formula; symmetry; functional; magnetic moment per atom [μB/atom]
Bi2CrGeO8; P21/m; r²SCAN; 0.00
YMn3(BO3)4; R3, #146; r2SCAN+U; 0.60
BaCaAgF7; P2_1/c, #14; r²SCAN; 0.00
Mn2Sn(PO4)3; R-3c; r2SCAN+U; 0.50